Calculated properties

| formula | symmetry | functional | result | experiment |
|---|---|---|---|---|
| barium antimonide Ba2Sb | Pnma, #62 | r²SCAN+rVV10 | energy above the convex hull 26 meV per atom; cohesive energy (E_coh) 3.51 eV per atom; total density of states (TDOS) at E_F 0.08 per eV per atom; γ_bare 0.57 mJ/(mol K²); mass per unit volume 5.28 g/cm^3; formation energy E_f calculated with spin–orbit coupling (SOC) -1.098 eV per atom | Ba2Sb (La2Sb type, I4/mmm): density = 5.23 g/cm³ (X-ray diffraction) |
| CrPd2Pt5 | I4/mmm | r2SCAN meta-GGA | energy above the convex hull 0.0 meV per atom; cohesive energy (E_coh) 5.21 eV per atom; total density of states (TDOS) at E_F 1.34 per eV per atom; γ_bare 25.28 mJ/(mol K²); mass per unit volume 17.21 g/cm^3; formation energy E_f calculated with spin–orbit coupling (SOC) -0.195 eV per atom | - |
| CoCu5 intermetallic | P4/mmm, #123 | PBEsol+DMFT | Sommerfeld coefficient γ 35.802 mJ/(mol K²) | - |
| Ba5Ga2Al3Pb | P-6m2 | r2SCAN meta-GGA | energy above the convex hull 0.0 meV per atom; cohesive energy (E_coh) 3.21 eV per atom; total density of states (TDOS) at E_F 0.24 per eV per atom; γ_bare 6.4 mJ/(mol K²); mass per unit volume 5.29 g/cm^3; formation energy E_f calculated with spin–orbit coupling (SOC) -0.539 eV per atom | - |